{"formula": "BaGe2F6", "sg": "C2/c", "case": "holes", "xc": "HSE06 + SOC", "Seebeck coefficient α for a doping density of 1e+18/cm³ at 900 K [μV K⁻¹]": 744, "Seebeck coefficient α for a doping density of 1e+19/cm³ at 900 K [μV K⁻¹]": 546, "Seebeck coefficient α for a doping density of 1e+20/cm³ at 900 K [μV K⁻¹]": 348, "Seebeck coefficient α for a doping density of 1e+21/cm³ at 900 K [μV K⁻¹]": 157}
{"formula": "half-Heusler HoAuSn", "case": "conduction-band electrons", "xc": "HSE06 hybrid DFT", "Seebeck coefficient α for a doping density of 1e+18/cm³ at 900 K [μV K⁻¹]": -8, "Seebeck coefficient α for a doping density of 1e+19/cm³ at 900 K [μV K⁻¹]": -38, "Seebeck coefficient α for a doping density of 1e+20/cm³ at 900 K [μV K⁻¹]": -181, "Seebeck coefficient α for a doping density of 1e+21/cm³ at 900 K [μV K⁻¹]": -87}
{"formula": "monoclinic Sb2 Te5", "sg": "C2/m", "case": "holes in the valence band", "xc": "r²SCAN + SOC", "remark": "The undoped crystal's own electrons and holes change the coefficient by 10 μV/K or more up to 10¹⁹ per cm³ at 600 K and up to 10¹⁹ at 900 K, and the second set's often at heavier doping and lower temperature too. Those values, of which some even have their sign reversed, hang on the gap, and on giving electrons and holes the same relaxation time. r2SCAN usually makes a gap too narrow. HSE06 gives these bands a gap of 0.49 eV", "Seebeck coefficient α for a doping density of 1e+18/cm³ at 900 K [μV K⁻¹]": -82, "Seebeck coefficient α for a doping density of 1e+19/cm³ at 900 K [μV K⁻¹]": 66, "Seebeck coefficient α for a doping density of 1e+20/cm³ at 900 K [μV K⁻¹]": 196, "Seebeck coefficient α for a doping density of 1e+21/cm³ at 900 K [μV K⁻¹]": 69}
{"formula": "MgSc₂Se₄ spinel", "case": "conduction-band electrons", "xc": "HSE06 + SOC", "Seebeck coefficient α for a doping density of 1e+18/cm³ at 900 K [μV K⁻¹]": -569, "Seebeck coefficient α for a doping density of 1e+19/cm³ at 900 K [μV K⁻¹]": -373, "Seebeck coefficient α for a doping density of 1e+20/cm³ at 900 K [μV K⁻¹]": -202, "Seebeck coefficient α for a doping density of 1e+21/cm³ at 900 K [μV K⁻¹]": -109}
{"formula": "KPrPdO3", "sg": "C2/m", "case": "holes", "xc": "HSE06 hybrid DFT", "Seebeck coefficient α for a doping density of 1e+18/cm³ at 900 K [μV K⁻¹]": 823, "Seebeck coefficient α for a doping density of 1e+19/cm³ at 900 K [μV K⁻¹]": 625, "Seebeck coefficient α for a doping density of 1e+20/cm³ at 900 K [μV K⁻¹]": 426, "Seebeck coefficient α for a doping density of 1e+21/cm³ at 900 K [μV K⁻¹]": 227}
{"formula": "orthorhombic Se2 Th1", "sg": "Pnma", "case": "holes in the valence band", "xc": "HSE06 + SOC", "Seebeck coefficient α for a doping density of 1e+18/cm³ at 900 K [μV K⁻¹]": 631, "Seebeck coefficient α for a doping density of 1e+19/cm³ at 900 K [μV K⁻¹]": 453, "Seebeck coefficient α for a doping density of 1e+20/cm³ at 900 K [μV K⁻¹]": 268, "Seebeck coefficient α for a doping density of 1e+21/cm³ at 900 K [μV K⁻¹]": 111}
{"formula": "alpha-Al2O3", "sg": "R-3c", "case": "holes", "xc": "r²SCAN + SOC", "Seebeck coefficient α for a doping density of 1e+18/cm³ at 900 K [μV K⁻¹]": 887, "Seebeck coefficient α for a doping density of 1e+19/cm³ at 900 K [μV K⁻¹]": 688, "Seebeck coefficient α for a doping density of 1e+20/cm³ at 900 K [μV K⁻¹]": 490, "Seebeck coefficient α for a doping density of 1e+21/cm³ at 900 K [μV K⁻¹]": 293}
{"formula": "AuSb2S2", "sg": "P21/m", "case": "holes", "xc": "HSE06 + SOC", "Seebeck coefficient α for a doping density of 1e+18/cm³ at 900 K [μV K⁻¹]": 5, "Seebeck coefficient α for a doping density of 1e+19/cm³ at 900 K [μV K⁻¹]": 5, "Seebeck coefficient α for a doping density of 1e+20/cm³ at 900 K [μV K⁻¹]": 5, "Seebeck coefficient α for a doping density of 1e+21/cm³ at 900 K [μV K⁻¹]": 8}
{"formula": "AgBiTe2", "sg": "R-3m", "case": "electrons", "xc": "HSE06 + SOC", "Seebeck coefficient α for a doping density of 1e+18/cm³ at 900 K [μV K⁻¹]": 21, "Seebeck coefficient α for a doping density of 1e+19/cm³ at 900 K [μV K⁻¹]": 2, "Seebeck coefficient α for a doping density of 1e+20/cm³ at 900 K [μV K⁻¹]": -133, "Seebeck coefficient α for a doping density of 1e+21/cm³ at 900 K [μV K⁻¹]": -106}
{"formula": "monoclinic Be1 Se2 Zn1", "sg": "Cm", "case": "conduction-band electrons", "xc": "r²SCAN + SOC", "Seebeck coefficient α for a doping density of 1e+18/cm³ at 900 K [μV K⁻¹]": -621, "Seebeck coefficient α for a doping density of 1e+19/cm³ at 900 K [μV K⁻¹]": -425, "Seebeck coefficient α for a doping density of 1e+20/cm³ at 900 K [μV K⁻¹]": -243, "Seebeck coefficient α for a doping density of 1e+21/cm³ at 900 K [μV K⁻¹]": -103}
{"formula": "Mg3TeSe2", "sg": "Cc", "case": "electrons", "xc": "HSE06 + SOC", "Seebeck coefficient α for a doping density of 1e+18/cm³ at 900 K [μV K⁻¹]": -440, "Seebeck coefficient α for a doping density of 1e+19/cm³ at 900 K [μV K⁻¹]": -250, "Seebeck coefficient α for a doping density of 1e+20/cm³ at 900 K [μV K⁻¹]": -119}
{"formula": "monoclinic B2 Mg1 O4", "sg": "C2/c", "case": "conduction-band electrons", "xc": "HSE06 + SOC", "Seebeck coefficient α for a doping density of 1e+18/cm³ at 900 K [μV K⁻¹]": -572, "Seebeck coefficient α for a doping density of 1e+19/cm³ at 900 K [μV K⁻¹]": -375, "Seebeck coefficient α for a doping density of 1e+20/cm³ at 900 K [μV K⁻¹]": -189, "Seebeck coefficient α for a doping density of 1e+21/cm³ at 900 K [μV K⁻¹]": -65}
{"formula": "orthorhombic P2 Zn1", "sg": "Pna2₁", "case": "holes in the valence band", "xc": "HSE06 + SOC", "Seebeck coefficient α for a doping density of 1e+18/cm³ at 900 K [μV K⁻¹]": 771, "Seebeck coefficient α for a doping density of 1e+19/cm³ at 900 K [μV K⁻¹]": 572, "Seebeck coefficient α for a doping density of 1e+20/cm³ at 900 K [μV K⁻¹]": 376, "Seebeck coefficient α for a doping density of 1e+21/cm³ at 900 K [μV K⁻¹]": 194}
{"formula": "β-SnSe", "sg": "Cmcm", "case": "electrons", "xc": "HSE06 + SOC", "Seebeck coefficient α for a doping density of 1e+18/cm³ at 900 K [μV K⁻¹]": -75, "Seebeck coefficient α for a doping density of 1e+19/cm³ at 900 K [μV K⁻¹]": -309, "Seebeck coefficient α for a doping density of 1e+20/cm³ at 900 K [μV K⁻¹]": -174}
{"formula": "monoclinic Bi1 Sb7 Te12", "sg": "C2/m", "case": "conduction-band electrons", "xc": "r²SCAN + SOC", "remark": "The undoped crystal's own electrons and holes change the coefficient by 10 μV/K or more up to 10¹⁸ per cm³ at 300 K, up to 10¹⁹ at 600 K and up to 10²⁰ at 900 K, and the second set's often at heavier doping and lower temperature too. Those values, of which some even have their sign reversed, hang on the gap, and on giving electrons and holes the same relaxation time. r2SCAN usually makes a gap too narrow. In the DFT code and without spin-orbit coupling, HSE06 gives these bands a gap of 0.48 eV", "Seebeck coefficient α for a doping density of 1e+18/cm³ at 900 K [μV K⁻¹]": 43, "Seebeck coefficient α for a doping density of 1e+19/cm³ at 900 K [μV K⁻¹]": 15, "Seebeck coefficient α for a doping density of 1e+20/cm³ at 900 K [μV K⁻¹]": -108, "Seebeck coefficient α for a doping density of 1e+21/cm³ at 900 K [μV K⁻¹]": -56}
{"formula": "tetragonal F13 Sb4 Tl1", "sg": "I4̄", "case": "conduction-band electrons", "xc": "r²SCAN + SOC", "Seebeck coefficient α for a doping density of 1e+18/cm³ at 900 K [μV K⁻¹]": -734, "Seebeck coefficient α for a doping density of 1e+19/cm³ at 900 K [μV K⁻¹]": -536, "Seebeck coefficient α for a doping density of 1e+20/cm³ at 900 K [μV K⁻¹]": -340, "Seebeck coefficient α for a doping density of 1e+21/cm³ at 900 K [μV K⁻¹]": -159}
{"formula": "Ba2Ca2BiSbO", "sg": "I4mm", "case": "holes", "xc": "r²SCAN + SOC", "remark": "The undoped crystal's own electrons and holes change the coefficient by 10 μV/K or more up to 10¹⁹ per cm³ at 600 K and up to 10¹⁹ at 900 K, and the second set's often at heavier doping and lower temperature too. Those values hang on the gap, and on giving electrons and holes the same relaxation time. r2SCAN usually makes a gap too narrow. HSE06 gives these bands a gap of 0.39 eV", "Seebeck coefficient α for a doping density of 1e+18/cm³ at 900 K [μV K⁻¹]": 16, "Seebeck coefficient α for a doping density of 1e+19/cm³ at 900 K [μV K⁻¹]": 165, "Seebeck coefficient α for a doping density of 1e+20/cm³ at 900 K [μV K⁻¹]": 131}
{"formula": "trigonal As2 Sr1 Zn2", "sg": "P3̄m1", "case": "holes in the valence band", "xc": "r²SCAN + SOC", "remark": "The undoped crystal's own electrons and holes change the coefficient by 10 μV/K or more up to 10¹⁹ per cm³ at 900 K, and the second set's often at heavier doping and lower temperature too. Those values hang on the gap, and on giving electrons and holes the same relaxation time. r2SCAN usually makes a gap too narrow. HSE06 gives these bands a gap of 1.05 eV", "Seebeck coefficient α for a doping density of 1e+18/cm³ at 900 K [μV K⁻¹]": 68, "Seebeck coefficient α for a doping density of 1e+19/cm³ at 900 K [μV K⁻¹]": 362, "Seebeck coefficient α for a doping density of 1e+20/cm³ at 900 K [μV K⁻¹]": 200, "Seebeck coefficient α for a doping density of 1e+21/cm³ at 900 K [μV K⁻¹]": 84}
{"formula": "scheelite-type LuVO4", "sg": "I41/a", "case": "holes", "xc": "r²SCAN + SOC", "Seebeck coefficient α for a doping density of 1e+18/cm³ at 900 K [μV K⁻¹]": 857, "Seebeck coefficient α for a doping density of 1e+19/cm³ at 900 K [μV K⁻¹]": 658, "Seebeck coefficient α for a doping density of 1e+20/cm³ at 900 K [μV K⁻¹]": 460, "Seebeck coefficient α for a doping density of 1e+21/cm³ at 900 K [μV K⁻¹]": 263}
{"formula": "α-LiAlH4", "sg": "P21/c", "case": "electrons", "xc": "HSE06 + SOC", "Seebeck coefficient α for a doping density of 1e+18/cm³ at 900 K [μV K⁻¹]": -711, "Seebeck coefficient α for a doping density of 1e+19/cm³ at 900 K [μV K⁻¹]": -513, "Seebeck coefficient α for a doping density of 1e+20/cm³ at 900 K [μV K⁻¹]": -320, "Seebeck coefficient α for a doping density of 1e+21/cm³ at 900 K [μV K⁻¹]": -153}
{"formula": "La3Ga5HfO14", "sg": "P321", "case": "electrons", "xc": "r²SCAN + SOC", "Seebeck coefficient α for a doping density of 1e+18/cm³ at 900 K [μV K⁻¹]": -532, "Seebeck coefficient α for a doping density of 1e+19/cm³ at 900 K [μV K⁻¹]": -335, "Seebeck coefficient α for a doping density of 1e+20/cm³ at 900 K [μV K⁻¹]": -154}
{"formula": "tetragonal Ba2 Lu2 O5", "sg": "P4/mmm", "case": "holes in the valence band", "xc": "r²SCAN + SOC", "Seebeck coefficient α for a doping density of 1e+18/cm³ at 900 K [μV K⁻¹]": 823, "Seebeck coefficient α for a doping density of 1e+19/cm³ at 900 K [μV K⁻¹]": 625, "Seebeck coefficient α for a doping density of 1e+20/cm³ at 900 K [μV K⁻¹]": 427, "Seebeck coefficient α for a doping density of 1e+21/cm³ at 900 K [μV K⁻¹]": 234}
{"formula": "MgHg2S3", "sg": "Imm2", "case": "holes", "xc": "r²SCAN + SOC", "remark": "The undoped crystal's own electrons and holes change the coefficient by 10 μV/K or more up to 10¹⁸ per cm³ at 900 K, and the second set's often at heavier doping and lower temperature too. Those values hang on the gap, and on giving electrons and holes the same relaxation time. r2SCAN usually makes a gap too narrow. HSE06 gives these bands a gap of 1.53 eV", "Seebeck coefficient α for a doping density of 1e+18/cm³ at 900 K [μV K⁻¹]": 640, "Seebeck coefficient α for a doping density of 1e+19/cm³ at 900 K [μV K⁻¹]": 526, "Seebeck coefficient α for a doping density of 1e+20/cm³ at 900 K [μV K⁻¹]": 332, "Seebeck coefficient α for a doping density of 1e+21/cm³ at 900 K [μV K⁻¹]": 159}
{"formula": "monoclinic As1 Ge2 S2", "sg": "C2/m", "case": "conduction-band electrons", "xc": "r²SCAN + SOC", "remark": "The undoped crystal's own electrons and holes change the coefficient by 10 μV/K or more up to 10²¹ per cm³ at 300 K, up to 10²¹ at 600 K and up to 10²¹ at 900 K, and the second set's often at heavier doping and lower temperature too. Those values, of which some even have their sign reversed, hang on the overlap, and on giving electrons and holes the same relaxation time. r2SCAN can close a real gap. HSE06 gives these bands no gap", "Seebeck coefficient α for a doping density of 1e+18/cm³ at 900 K [μV K⁻¹]": 15, "Seebeck coefficient α for a doping density of 1e+19/cm³ at 900 K [μV K⁻¹]": 15, "Seebeck coefficient α for a doping density of 1e+20/cm³ at 900 K [μV K⁻¹]": 16, "Seebeck coefficient α for a doping density of 1e+21/cm³ at 900 K [μV K⁻¹]": 24}
{"formula": "tetragonal B24 C1 Mg2", "sg": "P4̄n2", "case": "holes in the valence band", "xc": "r²SCAN + SOC", "Seebeck coefficient α for a doping density of 1e+18/cm³ at 900 K [μV K⁻¹]": 745, "Seebeck coefficient α for a doping density of 1e+19/cm³ at 900 K [μV K⁻¹]": 547, "Seebeck coefficient α for a doping density of 1e+20/cm³ at 900 K [μV K⁻¹]": 349, "Seebeck coefficient α for a doping density of 1e+21/cm³ at 900 K [μV K⁻¹]": 158}
{"formula": "monoclinic F2 O1 Te1", "sg": "P2₁", "case": "conduction-band electrons", "xc": "HSE06 + SOC", "Seebeck coefficient α for a doping density of 1e+18/cm³ at 900 K [μV K⁻¹]": -737, "Seebeck coefficient α for a doping density of 1e+19/cm³ at 900 K [μV K⁻¹]": -539, "Seebeck coefficient α for a doping density of 1e+20/cm³ at 900 K [μV K⁻¹]": -342, "Seebeck coefficient α for a doping density of 1e+21/cm³ at 900 K [μV K⁻¹]": -156}
{"formula": "tetragonal N11 Si6 Y3", "sg": "P4bm", "case": "holes in the valence band", "xc": "r²SCAN + SOC", "Seebeck coefficient α for a doping density of 1e+18/cm³ at 900 K [μV K⁻¹]": 700, "Seebeck coefficient α for a doping density of 1e+19/cm³ at 900 K [μV K⁻¹]": 502, "Seebeck coefficient α for a doping density of 1e+20/cm³ at 900 K [μV K⁻¹]": 305, "Seebeck coefficient α for a doping density of 1e+21/cm³ at 900 K [μV K⁻¹]": 114}
{"formula": "trigonal Cd1 Hg4 S5", "sg": "P3m1", "case": "conduction-band electrons", "xc": "r²SCAN + SOC", "remark": "The undoped crystal's own electrons and holes change the coefficient by 10 μV/K or more up to 10¹⁸ per cm³ at 600 K and up to 10¹⁹ at 900 K, and the second set's often at heavier doping and lower temperature too. Those values hang on the gap, and on giving electrons and holes the same relaxation time. r2SCAN usually makes a gap too narrow", "Seebeck coefficient α for a doping density of 1e+18/cm³ at 900 K [μV K⁻¹]": -92, "Seebeck coefficient α for a doping density of 1e+19/cm³ at 900 K [μV K⁻¹]": -94}
{"formula": "orthorhombic Y2W3O12", "sg": "Pbcn", "case": "holes", "xc": "r²SCAN + SOC", "remark": "The holes are so heavy that they may hop rather than move in bands, which the calculation assumes", "Seebeck coefficient α for a doping density of 1e+18/cm³ at 900 K [μV K⁻¹]": 856, "Seebeck coefficient α for a doping density of 1e+19/cm³ at 900 K [μV K⁻¹]": 658, "Seebeck coefficient α for a doping density of 1e+20/cm³ at 900 K [μV K⁻¹]": 459, "Seebeck coefficient α for a doping density of 1e+21/cm³ at 900 K [μV K⁻¹]": 262}
{"formula": "orthorhombic Ba1 F6 Hf1", "sg": "Cmme", "case": "conduction-band electrons", "xc": "r²SCAN + SOC", "Seebeck coefficient α for a doping density of 1e+18/cm³ at 900 K [μV K⁻¹]": -823, "Seebeck coefficient α for a doping density of 1e+19/cm³ at 900 K [μV K⁻¹]": -625, "Seebeck coefficient α for a doping density of 1e+20/cm³ at 900 K [μV K⁻¹]": -427, "Seebeck coefficient α for a doping density of 1e+21/cm³ at 900 K [μV K⁻¹]": -234}
{"formula": "palmierite-type Sr₃V₂O₈", "case": "conduction-band electrons", "xc": "HSE06 + SOC", "Seebeck coefficient α for a doping density of 1e+18/cm³ at 900 K [μV K⁻¹]": -796, "Seebeck coefficient α for a doping density of 1e+19/cm³ at 900 K [μV K⁻¹]": -598, "Seebeck coefficient α for a doping density of 1e+20/cm³ at 900 K [μV K⁻¹]": -400, "Seebeck coefficient α for a doping density of 1e+21/cm³ at 900 K [μV K⁻¹]": -204}
{"formula": "tetragonal Ba3 Ge1 O5", "sg": "I4/mcm", "case": "conduction-band electrons", "xc": "r²SCAN + SOC", "Seebeck coefficient α for a doping density of 1e+18/cm³ at 900 K [μV K⁻¹]": -666, "Seebeck coefficient α for a doping density of 1e+19/cm³ at 900 K [μV K⁻¹]": -469, "Seebeck coefficient α for a doping density of 1e+20/cm³ at 900 K [μV K⁻¹]": -288, "Seebeck coefficient α for a doping density of 1e+21/cm³ at 900 K [μV K⁻¹]": -140}